DFT results

Calculations on A15 niobium-tin with DFT-r2SCAN yield a volume of the unit cell of 149.1 Å³ and a number of formula units Z of 2.

Calculations on Tl<sub>2</sub>PdF<sub>3</sub>Br (Amm2) with DFT-r2SCAN yield a volume of the unit cell of 307.1 Å³ and a number of atoms in the cell of 14.

Calculations on NbNi<sub>2</sub>Ga (P4/mmm) with OFR2 yield a volume of the unit cell of 51.11 Å³ and a number of atoms in the cell of 4.

With DFT-r2SCAN, we obtain for KPuMo<sub>2</sub>O<sub>8</sub> (P-3m1) a volume of the unit cell of 231.6 Å³ and a number of atoms in the cell of 12.

Calculations on In (I4/mmm) with DFT-r2SCAN yield a volume of the unit cell (2 atoms) of 53.31 Å³ and a volume per atom of 26.65 Å³.

With revTPSS, we obtain for PtSiP<sub>2</sub> (P-4m2) a volume of the unit cell (Z = 1) of 72.22 Å³.

Calculations on PdS<sub>2</sub>O<sub>5</sub> (C2/c) with r2SCAN+rVV10 yield a volume of the unit cell of 448.0 Å³ and a number of atoms in the cell of 32.

Calculations on PuIn3 (Pm-3m) with SevenNet-l3i5 (machine-learned potential) (remark: not the ground state) yield a volume of the unit cell of 101.7 Å³, a number of atoms in the cell of 4 and a volume per atom of 25.42 Å³.

With r2SCAN+rVV10, we obtain for TlCmS<sub>2</sub> (R-3m) a volume of the unit cell (hexagonal axes) of 321.5 Å³ and a number of atoms in the cell of 12.

With PET-OMat-S (machine-learned potential), we obtain for YIn<sub>2</sub>N<sub>3</sub> (P-3m1) a volume of the unit cell of 81.54 Å³, a number of formula units Z of 1 and a volume per atom of 13.59 Å³.

With DFT-PBE, we obtain for EuRu2P2 (I4/mmm) a volume of the unit cell of 172.4 Å³ and a number of atoms in the cell of 10.

Calculations on TaVO<sub>5</sub> (Pmc2<sub>1</sub>) with PET-OMat-S (machine-learned potential) yield a volume of the unit cell of 174.1 Å³ and a number of atoms in the cell of 14.

With DFT-PBEsol, we obtain for CeCuOTe (P4/nmm) a volume of the unit cell (Z = 2) of 149.8 Å³.

Calculations on KOs<sub>2</sub>O<sub>6</sub> (I4<sub>1</sub>22) with r2SCAN+rVV10 yield a volume of the unit cell of 508.7 Å³ and a number of formula units Z of 4.

Calculations on Co<sub>2</sub>PdPt<sub>5</sub> (I4/mmm) with HISS yield a volume of the unit cell of 234.0 Å³ and a number of formula units Z of 2.

With PET-OMat-S (machine-learned potential), we obtain for Sc<sub>2</sub>ZnN (Cmcm) a volume of the unit cell (Z = 4) of 245.6 Å³ and a volume per atom of 15.35 Å³.